Simulation summary

Q: What does self-consistent phonons (a learned potential corrected by r2SCAN, on DFT's structure as the potential relaxed it when warm) give for SnCuDy3Se7 (P63)?
A: The F_vib(300 K, SCPH, r2SCAN-corrected MLIP) is -45.6 meV/atom, the equilibrium volume at room temperature (SCPH, r2SCAN-corrected MLIP) is 24.53 A^3/atom, the anharmonicity measure σ at room temperature from SCPH with an r2SCAN-corrected potential is 0.25 and the SCPH anharmonicity σ at room temperature excluding zero-point fluctuations (interatomic potential corrected to the r2SCAN level) is 0.24.

Q: What does r2SCAN give for K2InBi (P41)?
A: The crystallographic density Dx is 4.03 g/cc and the cohesive energy per atom is 1.98 eV atom⁻¹.